Simulation summary

r2SCAN meta-GGA run on trigonal TiEuSbO6 (P312) finished: modulus of the antimony nuclear quadrupole coupling e²Qq/h = 32.3 MHz, highest pure quadrupole resonance frequency of antimony = 9.68 MHz, electric field gradient (EFG) Vzz at oxygen nuclei = 6.40 ×10²¹ V/m², EFG asymmetry parameter η at the O site = 0.54, modulus of the oxygen nuclear quadrupole coupling e²Qq/h = 3.96 MHz, highest pure quadrupole resonance frequency of oxygen = 1.13 MHz
r2SCAN meta-GGA run on tetragonal ZnRu2Sc3 (P4/mmm) finished: modulus of the zinc nuclear quadrupole coupling e²Qq/h = 5.52 MHz, highest pure quadrupole resonance frequency of zinc = 1.66 MHz
r2SCAN meta-GGA run on orthorhombic InIrCa (Pnma) finished: modulus of the indium nuclear quadrupole coupling e²Qq/h = 122 MHz, highest pure quadrupole resonance frequency of indium = 19.9 MHz
r2SCAN meta-GGA run on tetragonal Ga2AgPdSr (I-4m2) finished: modulus of the gallium nuclear quadrupole coupling e²Qq/h = 5.28 MHz, highest pure quadrupole resonance frequency of gallium = 2.75 MHz
r2SCAN meta-GGA run on orthorhombic NiGdGe2 (Cmcm) finished: modulus of the nickel nuclear quadrupole coupling e²Qq/h = 4.25 MHz, highest pure quadrupole resonance frequency of nickel = 2.20 MHz
r2SCAN meta-GGA run on tetragonal AuNiLaSi2 (I-4m2) finished: modulus of the nickel nuclear quadrupole coupling e²Qq/h = 0.880 MHz, highest pure quadrupole resonance frequency of nickel = 0.440 MHz, electric field gradient (EFG) Vzz at silicon nuclei = 1.59 ×10²¹ V/m²
r2SCAN meta-GGA run on tetragonal CuPd6Sb (P4/mmm) finished: modulus of the antimony nuclear quadrupole coupling e²Qq/h = 28.9 MHz, highest pure quadrupole resonance frequency of antimony = 8.67 MHz
r2SCAN+rVV10 run on trigonal ZrAgRbCl6 (P-31c) finished: modulus of the chlorine nuclear quadrupole coupling e²Qq/h = 10.2 MHz, highest pure quadrupole resonance frequency of chlorine = 5.38 MHz
r2SCAN+rVV10 run on monoclinic C11H11BrO2S (Cc) finished: modulus of the bromine nuclear quadrupole coupling e²Qq/h = 550 MHz, highest pure quadrupole resonance frequency of bromine = 275 MHz
r2SCAN meta-GGA run on monoclinic Zn2Ca6Sr (C2/m) finished: modulus of the zinc nuclear quadrupole coupling e²Qq/h = 4.55 MHz, highest pure quadrupole resonance frequency of zinc = 1.25 MHz
r2SCAN meta-GGA run on tetragonal PtScSr (P4/nmm) finished: modulus of the scandium nuclear quadrupole coupling e²Qq/h = 11.1 MHz, highest pure quadrupole resonance frequency of scandium = 2.39 MHz
r2SCAN meta-GGA run on rhombohedral BiZr2S (R3m) finished: modulus of the sulfur nuclear quadrupole coupling e²Qq/h = 2.68 MHz, highest pure quadrupole resonance frequency of sulfur = 1.34 MHz